crystal	method	result
hexagonal Ti(10-10)/orthorhombic SrCaGe(001) junction, fit 3	r²SCAN+rVV10	shortest film–substrate distance 2.58 angstrom; interface dipole 1.40 eV
P41212 SiO2(101) on P3121 AlPO4(0001)	r²SCAN+rVV10	shortest film–substrate distance 1.61 angstrom; interface dipole -2.23 eV
C2/m CuAl(10-1) on Pnma Sr2Si(010)	r²SCAN+rVV10	shortest film–substrate distance 2.58 angstrom; interface dipole 1.84 eV
hexagonal Co(0001)/rhombohedral MgTiO3(0001) junction	r²SCAN+rVV10	shortest film–substrate distance 2.74 angstrom; interface dipole 1.43 eV
body-centered cubic Mo(111)/orthorhombic GeSe(100) junction	r²SCAN+rVV10	shortest film–substrate distance 2.43 angstrom; interface dipole -0.10 eV
cubic GaSb(100)/chalcopyrite-type ZnSnSb2(100) junction, fit 3	r²SCAN+rVV10	shortest cross-interface distance d_min 2.64 angstrom
face-centered cubic Pt(111)/rhombohedral BaTiF6(11-20) junction	r²SCAN+rVV10	shortest film–substrate distance 2.56 angstrom; interface dipole 0.374 eV
α-W(100)/hexagonal AlN(10-10) junction, fit 2	r²SCAN+rVV10	shortest film–substrate distance 2.34 angstrom; interface dipole 0.856 eV
Pmmn Cu3Sn(100) on P-3m1 HfS2(0001)	r²SCAN+rVV10	shortest film–substrate distance 2.62 angstrom; interface dipole -0.52 eV
hexagonal La(0001)/hexagonal ZnO(0001)A junction	r²SCAN+rVV10	shortest film–substrate distance 2.28 angstrom; interface dipole -0.556 eV
Fd-3m C(100) on F-43m SiGe(110)	r²SCAN+rVV10	shortest film–substrate distance 1.81 angstrom
orthorhombic CaNb2O4(100)/tetragonal BaTiO3(100) junction	r²SCAN+rVV10	shortest film–substrate distance 2.13 angstrom
orthorhombic Ni2Si(100)/brownmillerite Ca2Al2O5(110) junction	r²SCAN+rVV10	shortest film–substrate distance 1.88 angstrom; interface dipole 1.89 eV
P63/mmc Mg(0001) on Fm-3m CaS(100)	r²SCAN+rVV10	shortest film–substrate distance 2.62 angstrom; interface dipole 1.12 eV
Cmce Ga(100) on Fm-3m PbSe(111)	r²SCAN+rVV10	shortest film–substrate distance 2.57 angstrom
rutile-type IrO2(110)/tetragonal GeO2(100) junction	r²SCAN+rVV10	shortest film–substrate distance 1.91 angstrom; interface dipole -0.757 eV
half-Heusler LiAlSi(110)/cuprite Cu2O(110) junction	r²SCAN+rVV10	shortest film–substrate distance 1.82 angstrom
tetragonal Ta2Se(001)/high-temperature BaGeO3(001) junction	r²SCAN+rVV10	shortest film–substrate distance 2.92 angstrom; interface dipole 0.29 eV
NaCl-type NdSb(100)/cubic Lu2Ti2O7(100) junction	r²SCAN+rVV10	shortest film–substrate distance 2.23 angstrom; interface dipole 0.30 eV
cubic SrPd2(111)/hexagonal perovskite Ba5Nb4O15(0001) junction	r²SCAN+rVV10	shortest film–substrate distance 2.47 angstrom; interface dipole -0.0815 eV
Fm-3m Pd(100) on P-4m2 InGaAs2(001) [zincblende (100)]	r²SCAN+rVV10	shortest film–substrate distance 2.38 angstrom; interface dipole 0.65 eV
rhombohedral Sb(0001)/orthorhombic Rb2P3(111) junction	r²SCAN+rVV10	shortest film–substrate distance 3.44 angstrom; interface dipole 1.52 eV
tetragonal TiAlN2(001) [rock salt (100)]/cubic InAs(110) junction	r²SCAN+rVV10	shortest film–substrate distance 2.71 angstrom; interface dipole -2.71 eV
cubic MgSe(100)/SiO2(101) [P4_32_12] junction	r²SCAN+rVV10	shortest film–substrate distance 1.85 angstrom